With an independent-particle absorption spectrum (r²SCAN+rVV10, shifted to HSE06's gap), we obtain for K₄CdP₂ (R3̄m) (remark: by direct transitions alone, 0.69 eV above the indirect gap) an optical absorption edge taken at α = 1 μm⁻¹ of 2.22 eV.